compound & symmetry & system & method & result \\
\hline
magnesium hexafluorogermanate & Fm$\bar{3}$m & - & SOGGA & softest optical mode frequency at q = 0 (negative if unstable) -50.59 1/cm; mean electronic dielectric constant ε$_∞$ 1.935; n$_{avg}$ (long-wavelength limit, mean over directions) 1.391; optical anisotropy Δn (n$_e$ − n$_o$) 0.000 \\
Pnma TiSi(210) on P4/nmm LiOH(001) & - & - & r2SCAN+rVV10 & shortest distance across the interface 2.05 angstrom; interfacial dipole 3.02 eV \\
Ba$_2$Mn$_2$TiSi$_2$O$_9$(PO$_4$) & P$\bar{1}$ & - & r2SCAN+U & stiffness matrix element C$_{44}$ 31.3 GPa; stiffness matrix element C$_{55}$ 35.3 GPa; stiffness matrix element C$_{66}$ 42.0 GPa; stiffness matrix element C$_{14}$ 7.2 GPa; stiffness matrix element C$_{15}$ 4.2 GPa; stiffness matrix element C$_{16}$ 3.1 GPa \\
Sr$_2$Pd$_2$Al & Fdd2 & (100) slab, 5.1 Å thick layer & optB88-vdW & vacuum work function 2.90 eV \\